DFT results

When AgGaSiSe4 [I-4] (T/K = 300) is calculated with r2SCAN+rVV10, the median free path (heat carriers) is 62 nm, the median speed (heat carriers) is 1.8 km/s and the median lifetime (heat carriers) is 27 ps.

We ran r2SCAN+SOC on electrons in TeO3 [C2/m] and found that its highest power factor over relaxation time (300 K) is 2.9 ×10¹⁰ W/(m K² s), its highest power factor over relaxation time (600 K) is 7.8 ×10¹⁰ W/(m K² s) and its highest power factor over relaxation time (900 K) is 14 ×10¹⁰ W/(m K² s).

When RbScHBP2O9 [P-1] is calculated with r²SCAN, the elastic constant (C44) is 40.6 GPa, the elastic constant (C55) is 39.7 GPa, the elastic constant (C66) is 49.4 GPa, the elastic constant (C14) is -12.7 GPa, the elastic constant (C15) is -1.2 GPa and the elastic constant (C16) is -0.6 GPa.

When CuCrTeO6 [P42nm] is calculated with r2SCAN+U, the states at the Fermi level per eV per atom of its element (Cu 3d) is 0.47, the states at the Fermi level per eV per atom of its element (Cr 3d) is 0.51, the states at the Fermi level per eV per atom of its element (Te 5s) is 0.011, the states at the Fermi level per eV per atom of its element (Te 5p) is 0.010 and the states at the Fermi level per eV per atom of its element (O 2p) is 0.14.

We ran r²SCAN on the zirconium zinc antimonide Zr5ZnSb3 [P63/mcm] and found that its mean linear thermal expansion at 300 K is 9.2 ppm/K, its mean linear thermal expansion from 300 to 1000 K is 9.6 ppm/K, its fully quasi harmonic thermal expansion at 300 K is 9.6 ppm/K, its electrons part of thermal expansion is 0.1 ppm/K, its mean Gruneisen parameter at 300 K is 1.74 and its thermal pressure at 300 K is 3.3 MPa/K.

We ran HSE06+SOC on holes in C8H6Br2HgN4 [P21/c] and found that its highest power factor over relaxation time (300 K) is 7.1 ×10¹⁰ W/(m K² s), its highest power factor over relaxation time (600 K) is 16 ×10¹⁰ W/(m K² s) and its highest power factor over relaxation time (900 K) is 20 ×10¹⁰ W/(m K² s).

When Ca4MgSi2N6 [Fddd] is calculated with r²SCAN, the electronic permittivity is 4.69, the ionic permittivity is 20.2, the refractive index is 2.17, the birefringence is 0.024, the reflectance below the gap is 0.136 and the electronic polarisability is 23.1 Å³ per formula unit.

When Ir [P42/mnm] is calculated with r²SCAN, the permittivity at 633 nm (ε1) is -22 and the permittivity at 633 nm (ε2) is 46.

When the lead holmium copper selenide PbHoCuSe3 [Pnma] is calculated with r²SCAN (remark: 4f levels left out), the gap slope with pressure is -8.5 meV/GPa, the computed gap slope with log volume is 0.45 eV, the computed least direct gap slope with log volume is -0.67 eV and the hydrostatic bulk modulus is 52.9 GPa.

We ran r²SCAN on the Rh-Ir-Ni-Al compound RhIrNi2Al4 [Pmm2] and found that its density is 8.559 g/cm³, its mean distance to the nearest neighbour is 2.500 Å, its lattice constant a is 2.911 Å, its lattice constant b is 4.169 Å, its lattice constant c is 8.319 Å and its mean distance from the Rh site to its 14 nearest neighbours is 2.725 Å.

We ran optB86b-vdW on rock-salt EuS [Fm-3m] and found that its bulk modulus is 58 GPa. In experiments on EuS (Fm-3m), the bulk modulus is 61 GPa (298 K).

When Fe4Co2SiGe [Pmn21] (2 + 2 superlattice) is calculated with r²SCAN, the mean distance from Si to its 8 nearest neighbours is 2.423 Å.

When the tungsten nickel boride WNiB [Cmcm] (gap: HSE06, wavelength: 365, period: 100, width: 30, height: 150) is calculated with PBEsol, with independent particles, the film's refractive index n at 365 nm is 2.89 and the film's extinction coefficient k at 365 nm is 3.29.

We ran r²SCAN on the (100) surface of Al3PAs2 [C2] (slab thickness = 11.9 Å) and found that its surface ionization energy is 5.7 eV.

We ran r²SCAN on V_Si^× in magnesium iridium silicide MgIr3Si7 [R-3c] (at (0.01, 0.2, 0.14), Wyckoff 36f, μ_Si at the Si-rich limit) and found that its unrelaxed formation energy is 2.42 eV and its change of net moment is 0.0 μB.

When the manganese iron tungsten oxide Mn2FeWO6 [P1] is calculated with r2SCAN+U, the elastic constant (C45) is -5.9 GPa, the elastic constant (C46) is -6.2 GPa and the elastic constant (C56) is 7.1 GPa.

We ran HSE on the calcium copper oxide CaCu2O2 [I41/amd] and found that its computed band gap is 2.8 eV.

When stibivanite (VSb2O5) [C2/c] (at 600 K) is calculated with r2SCAN+U, the lattice thermal conductivity is 1.5 W/(m K), the isotopically pure lattice thermal conductivity is 1.5 W/(m K), the lattice thermal conductivity in 100 nm grains is 1.4 W/(m K), the lattice thermal diffusivity is 0.60 mm²/s, the isochoric heat capacity is 2.52 MJ/(m³ K) and the heat capacity weighted anharmonic linewidth percent of frequency is 5.8.

We ran EAM (force field) on ordered TaW0.5Mo0.5 [Fm-3m] and found that its lowest optical phonon at the zone centre (negative if imaginary) is 133.1 cm⁻¹.

We ran r²SCAN on the La-Yb-Zn compound LaYbZn2 [Fm-3m] and found that its volume is 25 Å³ per atom.

We ran r2SCAN+SOC on holes in Li3BP2O8 [P-1] (remark: The holes are so heavy that they may hop rather than move in bands, which the calculation assumes) and found that its Seebeck coefficient at 600 K (doping 1e+18 per cm³) is 801 μV/K, its Seebeck coefficient at 600 K (doping 1e+19 per cm³) is 603 μV/K, its Seebeck coefficient at 600 K (doping 1e+20 per cm³) is 404 μV/K and its Seebeck coefficient at 600 K (doping 1e+21 per cm³) is 206 μV/K.

When La4N2S3 [Pnnm] (T/K = 600) is calculated with r²SCAN, the median speed (heat carriers along the best direction) is 2.0 km/s and the median lifetime (heat carriers along the best direction) is 4.0 ps.

When Nd2Te3 [Pnma] is calculated with B3LYP, the formation energy is -1.7 eV per atom. In the lab, Nd2Te3 (phase not stated) shows a formation enthalpy of -190 kcal/mol (298 K).

We ran r²SCAN on Cu2HfTe2Se [C2/m] and found that its distance to the next valence band is 0.44 eV.

We ran r²SCAN on the Ce-Ni-Ga compound CeNiGa6 [P4/mmm] and found that its plasma frequency is 4.04 eV, its rms Fermi velocity is 5.49 ×10⁵ m/s, its resistivity times mean free path is 18.1 ×10⁻¹⁶ Ω m², its lowest plasma frequency is 3.14 eV, its highest plasma frequency is 4.42 eV and its resistivity times mean free path along best axis is 15.9 ×10⁻¹⁶ Ω m².

When CsYbBr3 [Pm-3m] is calculated with r2SCAN+SOC (remark: The undoped crystal's own electrons and holes change the coefficient by 10 μV/K or more up to 10¹⁸ per cm³ at 300 K, up to 10²⁰ at 600 K and up to 10²¹ at 900 K, and the second set's often at heavier doping and lower temperature too. Those values, of which some even have their sign reversed, hang on the gap, and on giving electrons and holes the same relaxation time. r2SCAN usually makes a gap too narrow. HSE06 gives these bands a gap of 2.36 eV; The holes are so heavy that they may hop rather than move in bands, which the calculation assumes), the undoped carriers of each sign (300 K) is 2.4e+16 per cm³, the undoped carriers of each sign (600 K) is 5.1e+18 per cm³ and the undoped carriers of each sign (900 K) is 3.7e+19 per cm³.

When orthorhombic CuTe (+4.5% biaxial strain parallel to (001)) is calculated with HSE06+D3(BJ), the lowest optical phonon at the zone centre (negative if imaginary) is 71.64 cm⁻¹.

When CaFe2O4-type SrY2O4 (site: Sr) is calculated with PBEsol, at the ground state's structure, the estimated depth of Ce³⁺'s 5d level below the conduction band is 0.70 eV.

We ran GGA-PBEsol on the lead cadmium fluoride PbCdF4 [P4/mmm] and found that its electron effective mass is 0.46 electron masses.

When LaS2 [Pnma] (at 300 K) is calculated with r²SCAN, the lattice thermal conductivity within one 100 nm grain (a) is 2.2 W/(m K), the lattice thermal conductivity within one 100 nm grain (b) is 1.7 W/(m K) and the lattice thermal conductivity within one 100 nm grain (c) is 2.3 W/(m K).

We ran vdW-DF-cx on Ti_Nb (site 3 of 5) in tantalum niobium antimonide TaNb12Sb3 [Pmmm] (with 8.33% titanium) and found that its density of states within about 0.4 eV of the Fermi level is 0.862 states/eV per atom.

When the La-Y-Bi compound LaY2Bi2 [P4/mbm] is calculated with r2SCAN+rVV10, the nearest neighbours (Y–Bi) is 3.22 Å and the nearest neighbours (La–Bi) is 3.30 Å.